{"compound": "Y2AlInI8", "space_group": "P-1", "method": "rVV10", "remark": "doubtful", "me* [m₀]": 0.84}
{"compound": "LiBiO₃", "space_group": "Pccn", "method": "r2SCAN", "me* [m₀]": 0.32}
{"compound": "Na₂Tl₂MnO₆", "space_group": "C2/m", "method": "r2SCAN", "me* [m₀]": 0.46}
{"compound": "Cd2ZnSe2Te", "space_group": "P3m1", "method": "PBEsol", "me* [m₀]": 0.06}
{"compound": "MgV2O6", "space_group": "Amm2", "method": "r2SCAN", "me* [m₀]": 2.40}
{"compound": "Rb₂Sn(PO₄)₂", "space_group": "P3̄", "method": "r2SCAN", "me* [m₀]": 0.61}
{"compound": "BaCuAs", "space_group": "P-6m2", "method": "r2SCAN+rVV10", "me* [m₀]": 1.80}
{"compound": "Rb₃VOF₅", "space_group": "I4mm", "method": "r2SCAN+U", "me* [m₀]": 12.00}
{"compound": "stannite Cu₂ZnGeS₄", "space_group": "I4̄2m", "method": "r2SCAN", "me* [m₀]": 0.20}
{"compound": "TlMgZnBO₃Br₂", "space_group": "R3", "method": "mBEEF", "me* [m₀]": 0.58}
{"compound": "Al₂S₃", "space_group": "C2/c", "system": "on the lattice of Al2Se3", "method": "PBEsol", "me* [m₀]": 0.54}
{"compound": "CsHgN3O6", "space_group": "R3", "method": "rSCAN", "me* [m₀]": 0.44}
{"compound": "Y₃In₃HfSe₈", "space_group": "R3̄m", "method": "r2SCAN+rVV10", "me* [m₀]": 0.59}
{"compound": "CsBeBr₂Cl", "space_group": "Cmc2₁", "method": "r2SCAN", "me* [m₀]": 0.38}
{"compound": "Cs3AuI2", "space_group": "I4/mmm", "method": "HISS+SOC", "me* [m₀]": 0.55}
{"compound": "Cs2CrPu3O12", "space_group": "R-3m", "method": "r2SCAN", "me* [m₀]": 3.60}
{"compound": "Sr₂IrTaO₆", "space_group": "C2/m", "method": "r2SCAN", "me* [m₀]": 0.54}
{"compound": "Rb₂SnCl₆", "space_group": "Fm3̄m", "system": "on the lattice of K2SnCl6", "method": "PBEsol", "me* [m₀]": 0.43}
{"compound": "Na₂BaSiSe₄", "space_group": "I4̄2m", "method": "MVS", "me* [m₀]": 0.45}
{"compound": "C₆H₁₈I₆N₂Pb", "space_group": "P2₁/c", "method": "r2SCAN+rVV10", "me* [m₀]": 0.57}
{"compound": "C8H4Cl2N2", "space_group": "C2/c", "system": "at 4 GPa", "method": "r2SCAN+D3(BJ)-ATM", "me* [m₀]": 2.64}
{"compound": "Bi₂In₂SO₅", "space_group": "P1", "method": "r2SCAN", "me* [m₀]": 0.47}
{"compound": "C₉H₅F₃MoO₃", "space_group": "P1", "method": "r2SCAN+D3(BJ)-ATM", "remark": "doubtful", "me* [m₀]": 8.71}
{"compound": "CH₄N₂Te", "space_group": "Pnma", "method": "PBEsol+D3", "me* [m₀]": 1.30}